Computed values

CsCO2N4 (P-1) by r2SCAN meta-GGA → net magnetic moment 0.00 μB per formula unit